the MgTiO₃ (0001) (R-3)/Ga₂O₃ (0001) (R-3c) interface was studied in r2SCAN+rVV10, where its work of interfacial separation equals 2.81 J m-2, its closest atomic contact across the interface equals 2.07 Å and its interfacial dipole energy equals -2.11 eV.
Within MACE-MPA-0 (machine-learned potential), MgPt₂Si₂ [C2/m] (remark: without LO-TO splitting) is found to have a maximum zone-center phonon frequency (no LO-TO splitting) of 391 cm⁻¹.
Within r2SCAN+rVV10, Cs₃SrCu₂Br₉ [P-3m1] is found to have a conduction-band effective mass of 1.20 m0.
gallium bismuthide [C2/m] was studied in r2SCAN+rVV10, where its abs(C_Q) for Bi equals 157 MHz and its highest zero-field quadrupole resonance frequency of the Bi nuclei equals 24.9 MHz.
CrRh [Cmmm] was studied in r2SCAN, where its average Bader volume of Cr equals 10.1 Å³ and its average Bader volume of Rh equals 16.9 Å³.
Within r2SCAN, La₃InS₆ [P2₁2₁2] (at 300 K) is found to have a cutoff frequency for 50% of the phonon heat transport in 100 nm grains of 53 cm⁻¹ and a cutoff frequency for 90% of the phonon heat transport in 100 nm grains of 119 cm⁻¹.
Within r2SCAN, the (111) surface of PtIn6Ga2O8 [Fm-3m] (ending in 3 O over In3Ga) is found to have an isotropic surface stress f (tensile positive) of 1.6 N/m.
MoNi₁₄Rh [Amm2] was studied in r2SCAN, where its plasma energy equals 3.30 eV, its Fermi velocity v_F (rms) equals 2.00 ×10⁵ m/s, its ρ_0λ product equals 10.8 ×10⁻¹⁶ Ω m², its lowest free-carrier plasma energy equals 2.37 eV, its maximum plasma frequency equals 3.73 eV and its resistivity–mean free path product along the best axis equals 8.12 ×10⁻¹⁶ Ω m².
Within PBEsol, Li4RaSb2 [R-3m] is found to have a softest optical mode frequency at q = 0 (negative if unstable) of 59.24 cm⁻¹.
Within r2SCAN+rVV10, the PrHg (110) (Pm-3m)/CaO₂ (001) (I4/mmm) interface (remark: this method failed a lab check: work of separation) is found to have a work of interfacial separation of 5.91 J m-2.
NiRhCuSn [F-43m] was studied in r2SCAN, where its Ni-projected spin moment magnitude from a calculation with spin-orbit coupling equals 0.19 μB and its total spin magnetization with SOC equals 0.29 μB per formula unit.
the AlGaAs₂ (001) (P-4m2) [zincblende (100)]/HfO₂ (001) (P4₂/nmc) interface was studied in r2SCAN+rVV10, where its work of interfacial separation equals 0.50 J m-2, its closest atomic contact across the interface equals 1.97 Å and its interfacial dipole energy equals 0.57 eV.
MgSnSiO5 [Cc] was studied in MACE-MPA-0 (machine-learned potential), where its isotropic shear modulus μ (Hill approximation) equals 66.03 GPa, its polycrystalline Young's modulus (Hill) equals 166.7 GPa, its ν (Hill average) equals 0.263, its isotropic aggregate V_P equals 6.945 km/s, its isotropic aggregate V_S equals 3.941 km/s and its θ_D from the mean sound velocity equals 565.7 K.
YSc₅Ga₆ [Immm] was studied in r2SCAN, where its plasma energy equals 3.74 eV, its Fermi velocity v_F (rms) equals 5.08 ×10⁵ m/s, its ρ_0λ product equals 20.5 ×10⁻¹⁶ Ω m², its lowest free-carrier plasma energy equals 3.67 eV, its maximum plasma frequency equals 3.85 eV and its resistivity–mean free path product along the best axis equals 19.6 ×10⁻¹⁶ Ω m².
Within r2SCAN, Y₃Ni₄In₇ [C2/m] is found to have a reflectivity (450 nm) of 46 %, a reflectivity (550 nm) of 50 %, a reflectivity (633 nm) of 61 % and a reflectivity (650 nm) of 62 %.
LaPdAu₄ [F-43m] was studied in r2SCAN, where its EFG tensor eigenvalue V_zz for La equals 0.00 ×10²¹ V/m² and its EFG tensor eigenvalue V_zz for Pd equals 0.00 ×10²¹ V/m².
Within PBEsol+DMFT, a neutral Ti vacancy in Mg6YTi [P4/mmm] (32-atom cell) is found to have a largest persistent d-electron local moment in the paramagnet of 2.249 μB and a max. instantaneous d moment of 2.642 μB.
Within r2SCAN, LaPdIn [P-62m] is found to have an imaginary dielectric function ε_2 (interband only) at 0.5 eV of 52, an imaginary dielectric function ε_2 (interband only) at 0.75 eV of 31, an imaginary dielectric function ε_2 (interband only) at 1 eV of 25, an imaginary dielectric function ε_2 (interband only) at 1.25 eV of 28, an imaginary dielectric function ε_2 (interband only) at 1.5 eV of 24 and an imaginary dielectric function ε_2 (interband only) at 2 eV of 20.
Within SevenNet-0 (machine-learned potential), RbNaO [F-43m] is found to have a softest optical mode frequency at q = 0 (negative if unstable) of 109.8 cm⁻¹.
Zr2TiPd4As4 [Pm] was studied in r2SCAN + spin-orbit coupling (remark: The undoped crystal's own electrons and holes change the coefficient by 10 μV/K or more up to 10²⁰ per cm³ at 300 K, up to 10²¹ at 600 K and up to 10²¹ at 900 K, and the second set's often at heavier doping and lower temperature too. Those values, of which some even have their sign reversed, hang on the overlap, and on giving electrons and holes the same relaxation time. r2SCAN can close a real gap. HSE06 gives these bands no gap), where its undoped electrical conductivity over relaxation time along the third principal axis at 300 K equals 15 ×10¹⁸ per Ω m s, its undoped electrical conductivity over relaxation time along the third principal axis at 600 K equals 17 ×10¹⁸ per Ω m s and its undoped electrical conductivity over relaxation time along the third principal axis at 900 K equals 18 ×10¹⁸ per Ω m s.
NiPtAl₂ [P4/mmm] (+1.6% uniaxial strain along [001], other dimensions held) was studied in PBEsol, where its calculated E_g equals 0.0 eV.
I-42d AgInS2(110) on Fm-3m Rb2Se(110) was studied in r2SCAN+rVV10, where its work of interfacial separation equals 0.788 J m-2, its closest atomic contact across the interface equals 2.57 Å and its interfacial dipole energy equals 2.32 eV.
Y₃Zn₂Ga₇ [Cmmm] was studied in r2SCAN, where its stiffness matrix element C44 equals 56.0 GPa, its stiffness matrix element C55 equals 57.7 GPa and its stiffness matrix element C66 equals 56.1 GPa.
ZrAgCuSn [F-43m] was studied in PBEsol, where its DOS within ~0.2 eV of E_F equals 0.478 states/eV per atom and its Fermi-surface average of v_F equals 4.342 10⁵ m/s.
MgCd₂Se₃ [Imm2] was studied in r2SCAN+rVV10, where its bulk modulus B equals 53 GPa.
Pd₅CuAl₄ [P4/mmm] was studied in r2SCAN, where its σ_abs/V for a small spherical nanoparticle in water at λ = 400–700 nm equals 34 μm²/μm³ and its σ_abs/V for a small spherical nanoparticle in water at λ = 700–1350 nm equals 3.7 μm²/μm³.
Within HSE06 + spin-orbit coupling, holes in ordered MgTe₀.₇₅S₀.₂₅ [Pmm2] is found to have an absolute Seebeck coefficient S(T = 600 K) at doping level N = 1e+18 cm⁻³ of 602 uV/K, an absolute Seebeck coefficient S(T = 600 K) at doping level N = 1e+19 cm⁻³ of 404 uV/K, an absolute Seebeck coefficient S(T = 600 K) at doping level N = 1e+20 cm⁻³ of 206 uV/K and an absolute Seebeck coefficient S(T = 600 K) at doping level N = 1e+21 cm⁻³ of 54 uV/K.
Within r2SCAN, HfCo₆Ge₆ [P6/mmm] is found to have an average net Bader charge per Hf atom of 1.65 e, an average net Bader charge per Co atom of -0.18 e and an average net Bader charge per Ge atom of -0.09 e.
InGa4P5 [R3m] (+2% uniaxial strain along [0001], other dimensions held) was studied in HISS, where its calculated direct gap E_g,dir equals 2.245 eV.
A (1 1 2) slab of Pd₄Se [P-42₁c] was studied in the study of adsorption in HSE06+D4 (starting from r2SCAN's structures) (remark: on one of two sides that nearly tie), where its energy of adsorption of CH₃ from the D4-corrected HSE06 hybrid functional equals 0.65 eV and its HSE06-D4 adsorption energy of C relative to that of CH₃ equals 1.60 eV.
Within HSE06, Ga2Al5As2Sb5 [R3m] (-1.2% uniaxial strain along [0001]) is found to have a mean transverse strain ε_trans of 0.246 %.
Within r2SCAN, MgRh₄Ir [C2/m] is found to have a Fermi-level DOS including spin-orbit effects of 1.29 per eV per atom and a cohesive energy per atom with spin-orbit coupling (SOC) of 4.97 eV/atom.